Within r²SCAN, Ir2PdZn6 (space group P-31m) is found to have a reflectance (450 nm) of 44 %, a reflectance (550 nm) of 55 %, a reflectance (633 nm) of 57 % and a reflectance (650 nm) of 58 %.
Within r²SCAN, Mg3Ga (space group Pm-3m) is found to have a reflectance (450 nm) of 80 %, a reflectance (550 nm) of 80 %, a reflectance (633 nm) of 83 % and a reflectance (650 nm) of 82 %.
Within r²SCAN, Mg2Pt3In (space group P-3m1) is found to have a reflectance (450 nm) of 55 %, a reflectance (550 nm) of 54 %, a reflectance (633 nm) of 64 % and a reflectance (650 nm) of 65 %.
Mg4TiNb3N8 (space group R-3m) was studied in r²SCAN, where its reflectance (450 nm) equals 34 %, its reflectance (550 nm) equals 25 %, its reflectance (633 nm) equals 15 % and its reflectance (650 nm) equals 13 %.
Y3ScMg4 (space group P4/mmm) was studied in r²SCAN, where its reflectance (450 nm) equals 55 %, its reflectance (550 nm) equals 54 %, its reflectance (633 nm) equals 55 % and its reflectance (650 nm) equals 54 %.
HfIrCu (space group Cmcm) was studied in r²SCAN, where its reflectance (450 nm) equals 47 %, its reflectance (550 nm) equals 52 %, its reflectance (633 nm) equals 58 % and its reflectance (650 nm) equals 58 %.
Within r²SCAN, IrAl2 (space group Pnma) is found to have a reflectance (450 nm) of 39 %, a reflectance (550 nm) of 43 %, a reflectance (633 nm) of 44 % and a reflectance (650 nm) of 43 %.
Within r²SCAN, Ag4ZnAl2 (space group R-3m) is found to have a reflectance (450 nm) of 56 %, a reflectance (550 nm) of 57 %, a reflectance (633 nm) of 72 % and a reflectance (650 nm) of 77 %.
Within r²SCAN, Y2Pd4Ga3 (space group Cmce) is found to have a reflectance (450 nm) of 45 %, a reflectance (550 nm) of 53 %, a reflectance (633 nm) of 58 % and a reflectance (650 nm) of 59 %.
Within r²SCAN, La2Pt4Ga3As (space group P-4m2) is found to have a reflectance (450 nm) of 43 %, a reflectance (550 nm) of 54 %, a reflectance (633 nm) of 53 % and a reflectance (650 nm) of 56 %.
Within r²SCAN, ScIrSb (space group Pnma) is found to have a reflectance (450 nm) of 42 %, a reflectance (550 nm) of 42 %, a reflectance (633 nm) of 40 % and a reflectance (650 nm) of 42 %.
Within r²SCAN, Y3IrPt2In3 (space group P-62m) is found to have a reflectance (450 nm) of 49 %, a reflectance (550 nm) of 43 %, a reflectance (633 nm) of 46 % and a reflectance (650 nm) of 45 %.